We ran optB86b-vdW on Fe3Pt2Ni in P3m1, No. 156 (remark: another spin order may be lower) and found that its magnetic moment is 9.44 μB per formula unit.

We ran r2SCAN on cubic BaCl2 and found that its total spin moment is 0.00 μB/formula unit.

We ran r2SCAN+rVV10 on BiPtBr in P4/nmm and found that its magnetic moment per formula unit is 0.00 μB.

We ran r2SCAN+rVV10 on Fe3As4 in C2/m, No. 12 and found that its total magnetic moment is 0.00 μB/formula unit.

We ran optPBE-vdW on Fe3AlSi2 in P6/mmm, No. 191 (remark: other calculations of this phase find no net moment) and found that its total magnetic moment per formula unit is 3.99 μ_B.

We ran r2SCAN on Ba2O(SeO4) in C2/m and found that its M_tot is 0.00 μB per formula unit.

We ran r2SCAN+rVV10 on NiAl2S4 in P-3m1, No. 164 and found that its total magnetic moment per formula unit is 2.00 μ_B.

We ran r2SCAN on Ru2FeSi in Fm-3m, No. 225 and found that its total magnetic moment per formula unit is 4.1 μ_B.

We ran vdW-DF3-opt2 on TlAgSe2 in P-31m, No. 162 and found that its total spin moment is 0.00 μB/formula unit.

We ran r2SCAN+rVV10 on YMnAl in Imma, No. 74 and found that its magnetic moment is 0.00 μB/formula unit.

We ran r2SCAN+U+rVV10 on Cs2Mn3Cl8 in C2/m, No. 12 and found that its total spin moment is 0.00 μB per formula unit.

When Li3PtPb in R3m, No. 160 is calculated with r2SCAN, the net magnetic moment is 0.00 μB per formula unit.